DFT results

Crystal & Space group & Case & Method & Remark & Energy to exchange two nearby atoms [eV] \\
\hline
SrBi3 & Pm-3m, No. 221 & Bi/Sr site exchange, charge: 0 & r²SCAN+rVV10 & - & 1.90 \\
Hf6CoGa2 & P-62m, No. 189 & Co/Ga site exchange, charge: 0 & r²SCAN & - & 1.17 \\
Ca2V3O8 & C2/m & Ca and V on each other's sites, charge: 0 & r²SCAN+U & - & 2.57 \\
Cu3PSe4 & Pmn21 & P and Se on each other's sites, charge: 0 & r²SCAN & - & 1.89 \\
Y2B5 & P2_1/c, No. 14 & B/Y site exchange, charge: 0 & r²SCAN & ends as another defect, in which an exchanged atom lies far from the site that it was given & 8.14 \\
YBiV2O8 & I-4m2 & Bi and Y on each other's sites, charge: 0 & r²SCAN & - & -0.08 \\
Zn4Te3Se & P-43m, No. 215 & Te/Zn site exchange, charge: 0 & r²SCAN+rVV10 & - & 5.27 \\
GaAl7N8 & Cm, No. 8 & Al/Ga site exchange, charge: 0 & r²SCAN & - & -0.03 \\
Sc2Cu2In & P4/mbm & Cu and In on each other's sites, charge: 0 & r²SCAN & - & 1.34 \\
spinel nickel germanate & - & Ge/Ni site exchange, charge: 0 & r²SCAN+U & - & 2.69 \\
GeSiS4 & I-4, No. 82 & Ge/Si site exchange, charge: 0 & r²SCAN & - & 0.06 \\
InSb(P2O7)2 & Pna21 & In and Sb on each other's sites, charge: 0 & r²SCAN & - & 1.26 \\
CaCu2O4 & I4_1/a, No. 88 & Ca/Cu site exchange, charge: 0 & r²SCAN & - & 4.27 \\
Y6CN2 & C2/m, No. 12 & C/N site exchange, charge: 0 & r²SCAN+rVV10 & - & -0.07 \\
Ba3Al2F12 & Pnnm, No. 58 & Al/Ba site exchange, charge: 0 & r²SCAN & ends as another defect, in which an exchanged atom lies far from the site that it was given & 3.49 \\
Ag2Ti4O9 & C2/m, No. 12 & Ag/Ti site exchange, charge: 0 & r²SCAN & ends as another defect, in which an exchanged atom lies far from the site that it was given & 1.41 \\
olivine Mn2GeS4 & - & Ge/Mn site exchange, charge: 0 & r²SCAN & - & 1.53 \\
manganese selenate & Pnma, No. 62 & O/Se site exchange, charge: 0 & r²SCAN+U & - & 6.80 \\
Mo2Se3S & P3m1, No. 156 & S/Se site exchange, charge: 0 & r²SCAN+rVV10 & - & -0.10 \\
strontium cobalt tungstate & P-1, No. 2 & Co/W site exchange, charge: 0 & r²SCAN+U & - & 3.19 \\
hexagonal vanadium disilicide & - & Si/V site exchange, charge: 0 & r²SCAN & - & 4.19 \\
chromium titanium aluminum carbide & P6_3/mmc, No. 194 & Cr/Ti site exchange, charge: 0 & r²SCAN & - & 1.17 \\
Ti3RuO8 & Immm, No. 71 & Ru/Ti site exchange, charge: 0 & r²SCAN & - & -0.29 \\